Simulation summary

| Crystal | Space group | System | Functional | Remark | Result |
|---|---|---|---|---|---|
| LaGdO2 | R-3m | - | DFT-r2SCAN | - | reflectance (λ = 450 nm) 39 %; reflectance (λ = 550 nm) 69 %; reflectance (λ = 633 nm) 71 %; reflectance (λ = 650 nm) 71 % |
| NaLiNb2Te4 | P-3m1 | - | DFT-r2SCAN | - | energy above the convex hull 24 meV per atom; cohesive energy Ec 3.84 eV/atom; ρ 6.22 g cm⁻³; formation energy with SOC -0.761 eV/atom |
| BaNi4As2 | R-3m | - | DFT-r2SCAN | - | elastic stiffness C11 194 GPa; elastic stiffness C12 96.0 GPa; elastic stiffness C13 59.4 GPa; elastic stiffness C33 166 GPa; elastic stiffness C44 45.3 GPa; elastic stiffness C14 44.9 GPa |
| Magnéli phase V8O15 | - | - | DFT-HSE06 | - | calculated band-gap energy 0.8 eV |
| Sr2CaP2 | Ibam | Cr-for-Ca substitution | r2SCAN+rVV10 with HSE06 band edges | - | ZPL for capture of a valence-band hole (initial charge state -1) 1.15 eV; structural relaxation energy after a defect of charge -1 captures a hole 0.37 eV; avg. phonon energy (h⁺ capture at q = -1) 25 meV; lower bound on the electron–phonon coupling strength (Huang–Rhys S) for hole capture at defect charge -1 14.8; classical hole capture barrier (q = -1) 0.42 eV; emission maximum assuming radiative hole capture by a center of charge -1 0.78 eV |
| Pd4Pt | I4/m | - | DFT-HSE06 | - | calculated band-gap energy 0.0 eV |
| ordered Mg0.2Cd0.8Se | I-4 | - | r2SCAN+rVV10 and r2SCAN | - | elastic stiffness C16 6.7 GPa |
| TaCoNiGa | F-43m | - | DFT-r2SCAN | - | Im ε_inter at ħω = 3 eV 18; Im ε_inter at ħω = 5 eV 13 |
| BaCuAgGe2 | I-4m2 | - | DFT-r2SCAN | - | calculated band-gap energy 0.0 eV |
| Zr6N | P-3m1 | (10-11) surface | DFT-r2SCAN | - | surface energy 1.9 J m-2 |
| V4Cr2Ge3C3 | C2/c | - | DFT-r2SCAN | - | V 3d electron count per atom (filled states) 3.9; V 3d-band center vs. EF (occupied states) -2.81 eV; Cr 3d electron count per atom (filled states) 5.1; Cr 3d-band center vs. EF (occupied states) -2.69 eV; Ge 4s electron count per atom (filled states) 1.4; Ge 4s-band center vs. EF (occupied states) -9.15 eV |
| C8H14ClGaN6S2 | P-1 | Cl vacancy, in equilibrium with the phases into which the crystal would decompose | r2SCAN+rVV10 with HSE06 band edges | - | ΔHf (EF = E_VBM + Eg/2) 0.93 eV |
| VB2O4 | C2/c | start: r²SCAN | G0W0 from r2SCAN | - | G₀W₀(r²SCAN) bandgap 4.62 eV; spin-conserving Eg^dir (G0W0/r²SCAN) 4.64 eV; CBM spin splitting (G0W0, r²SCAN starting point) 0.00 eV; energy separation between the spin-up and spin-down valence band maxima in single-shot GW starting from r2SCAN 0.00 eV |
| amorphous SiO2-P2O5 (molar ratio 96.9:3.1) | - | - | r2SCAN+rVV10 | a learned potential made the glass | optical dielectric constant 2.16; total static dielectric constant 3.95 |
| TiW2Rh9 | P4/mmm | - | DFT-r2SCAN | - | elastic stiffness C11 459 GPa; elastic stiffness C12 203 GPa; elastic stiffness C13 203 GPa; elastic stiffness C33 450 GPa; elastic stiffness C44 201 GPa; elastic stiffness C66 209 GPa |
| RhSn4 | Ccce | - | DFT-r2SCAN | - | Bader partial charge averaged over Rh sites -0.94 e; Bader partial charge averaged over Sn sites 0.23 e |